DFT results

According to r2SCAN, Ba9Al4 (space group I4/m, No. 87) has a plasma frequency of 1.49 eV, a rms Fermi velocity of 1.75 ×10⁵ m/s, a resistivity times mean free path of 42.2 ×10⁻¹⁶ Ω m², a lowest plasma frequency of 1.43 eV, a highest plasma frequency of 1.61 eV and a resistivity times mean free path along best axis of 35.8 ×10⁻¹⁶ Ω m².
According to r2SCAN, Sc3MgPd4 (space group I4/mmm, No. 139) has a plasma frequency of 5.61 eV, a rms Fermi velocity of 6.26 ×10⁵ m/s, a resistivity times mean free path of 10.2 ×10⁻¹⁶ Ω m², a lowest plasma frequency of 5.58 eV, a highest plasma frequency of 5.65 eV and a resistivity times mean free path along best axis of 9.98 ×10⁻¹⁶ Ω m².
According to r2SCAN, PdAs4 (space group P2_1/c, No. 14) has a plasma frequency of 3.95 eV, a rms Fermi velocity of 5.86 ×10⁵ m/s, a resistivity times mean free path of 19.5 ×10⁻¹⁶ Ω m², a lowest plasma frequency of 3.42 eV, a highest plasma frequency of 4.35 eV and a resistivity times mean free path along best axis of 15.8 ×10⁻¹⁶ Ω m².
At the r2SCAN level, La3In (space group I4/mmm, No. 139) shows a plasma frequency of 3.76 eV, a rms Fermi velocity of 3.66 ×10⁵ m/s, a resistivity times mean free path of 14.1 ×10⁻¹⁶ Ω m², a lowest plasma frequency of 3.66 eV, a highest plasma frequency of 3.80 eV and a resistivity times mean free path along best axis of 13.8 ×10⁻¹⁶ Ω m².
According to r2SCAN, CaLa2Rh2 (space group P4/mbm, No. 127) has a plasma frequency of 2.22 eV, a rms Fermi velocity of 3.09 ×10⁵ m/s, a resistivity times mean free path of 34.9 ×10⁻¹⁶ Ω m², a lowest plasma frequency of 2.14 eV, a highest plasma frequency of 2.38 eV and a resistivity times mean free path along best axis of 27.6 ×10⁻¹⁶ Ω m².
At the r2SCAN level, Y2CoRh (space group Amm2, No. 38) shows a plasma frequency of 2.11 eV, a rms Fermi velocity of 3.20 ×10⁵ m/s, a resistivity times mean free path of 38.2 ×10⁻¹⁶ Ω m², a lowest plasma frequency of 1.75 eV, a highest plasma frequency of 2.56 eV and a resistivity times mean free path along best axis of 27.0 ×10⁻¹⁶ Ω m².
According to r2SCAN, GdRh5 (space group P6/mmm) has a plasma frequency of 5.23 eV, a rms Fermi velocity of 3.85 ×10⁵ m/s, a resistivity times mean free path of 7.63 ×10⁻¹⁶ Ω m², a lowest plasma frequency of 4.95 eV, a highest plasma frequency of 5.73 eV and a resistivity times mean free path along best axis of 6.22 ×10⁻¹⁶ Ω m².
At the r2SCAN level, NbO (space group Pm-3m, No. 221) shows a plasma frequency of 5.32 eV, a rms Fermi velocity of 6.27 ×10⁵ m/s and a resistivity times mean free path of 11.3 ×10⁻¹⁶ Ω m².
According to r2SCAN, BaAu2GaSn (space group P4/nmm, No. 129) has a plasma frequency of 4.59 eV, a rms Fermi velocity of 6.47 ×10⁵ m/s, a resistivity times mean free path of 16.1 ×10⁻¹⁶ Ω m², a lowest plasma frequency of 3.86 eV, a highest plasma frequency of 4.92 eV and a resistivity times mean free path along best axis of 13.3 ×10⁻¹⁶ Ω m².
At the r2SCAN level, ScTi5Co6 (space group Immm, No. 71) shows a plasma frequency of 3.85 eV, a rms Fermi velocity of 3.91 ×10⁵ m/s, a resistivity times mean free path of 13.8 ×10⁻¹⁶ Ω m², a lowest plasma frequency of 3.67 eV, a highest plasma frequency of 4.04 eV and a resistivity times mean free path along best axis of 12.7 ×10⁻¹⁶ Ω m².
At the r2SCAN level, Hf2Ni4GaAl (space group P-3m1, No. 164) shows a plasma frequency of 4.44 eV, a rms Fermi velocity of 4.25 ×10⁵ m/s, a resistivity times mean free path of 11.4 ×10⁻¹⁶ Ω m², a lowest plasma frequency of 3.48 eV, a highest plasma frequency of 4.85 eV and a resistivity times mean free path along best axis of 9.70 ×10⁻¹⁶ Ω m².
At the r2SCAN level, Hf2Cu3Ga (space group Fmmm, No. 69) shows a plasma frequency of 4.69 eV, a rms Fermi velocity of 4.33 ×10⁵ m/s, a resistivity times mean free path of 10.2 ×10⁻¹⁶ Ω m², a lowest plasma frequency of 3.59 eV, a highest plasma frequency of 6.19 eV and a resistivity times mean free path along best axis of 5.84 ×10⁻¹⁶ Ω m².
According to r2SCAN, Ti6Sn2N (space group Fm-3m) has a plasma frequency of 1.93 eV, a rms Fermi velocity of 2.29 ×10⁵ m/s and a resistivity times mean free path of 32.7 ×10⁻¹⁶ Ω m².
At the r2SCAN level, Sc6AgGa5 (space group Cmmm, No. 65) shows a plasma frequency of 2.57 eV, a rms Fermi velocity of 3.08 ×10⁵ m/s, a resistivity times mean free path of 25.0 ×10⁻¹⁶ Ω m², a lowest plasma frequency of 2.43 eV, a highest plasma frequency of 2.69 eV and a resistivity times mean free path along best axis of 23.7 ×10⁻¹⁶ Ω m².
At the r2SCAN level, TiNi9As2 (space group P4/mmm, No. 123) shows a plasma frequency of 2.62 eV, a rms Fermi velocity of 2.29 ×10⁵ m/s, a resistivity times mean free path of 18.1 ×10⁻¹⁶ Ω m², a lowest plasma frequency of 1.76 eV, a highest plasma frequency of 2.96 eV and a resistivity times mean free path along best axis of 14.5 ×10⁻¹⁶ Ω m².
At the r2SCAN level, Y2SiSe (space group I4_1/amd, No. 141) shows a plasma frequency of 1.82 eV, a rms Fermi velocity of 4.91 ×10⁵ m/s, a resistivity times mean free path of 76.0 ×10⁻¹⁶ Ω m², a lowest plasma frequency of 1.79 eV, a highest plasma frequency of 1.89 eV and a resistivity times mean free path along best axis of 70.9 ×10⁻¹⁶ Ω m².